TaW (#10)
functional: EAM (force field)
volume of the unit cell (Z = 4): 134.6 Å³
volume per atom: 16.82 Å³